| Crystal | Space group | Case | Method | Electronic heat capacity coefficient [mJ/(mol K²)] |
|---|---|---|---|---|
| O5 Sr2 Ti2 | No. 47 | - | PBEsol+DMFT | 13.428 |
| Ca1 Ir2 Ti1 | No. 123 | - | PBEsol+DMFT | 3.428 |
| Al1 B2 Fe2(1 0 0) surface | No. 127 | 8.3 Å slab | PBEsol+DMFT | 29.515 |
| Mo1 P3 Si1 Ta3 | No. 38 | - | PBEsol+DMFT | 4.760 |
| Ru1 Ta2 | No. 140 | - | PBEsol+DMFT | 6.960 |
| Mg1 O4 V2 | No. 63 | - | PBEsol+DMFT | 92.54 |
| Co8 Ir1 Pt1 | No. 156 | - | PBEsol+DMFT | 168.8 |
| N2 S6 V1 | No. 146 | biaxial ε_∥ = +2.25%, (0001) plane | PBEsol+DMFT | 12.033 |
| Hf3Nb3Sn2 | R32 | 1 + 1 superlattice | PBEsol+DMFT | 27.120 |
| L12 Ni3Co | No. 221 | biaxial ε_∥ = +2.4%, (001) plane | PBEsol+DMFT | 112.04 |
| Ag1 Pd2 Sn1 | No. 123 | - | PBEsol+DMFT | 3.900 |
| In1 Mg2 Ni3 | No. 166 | - | PBEsol+DMFT | 10.848 |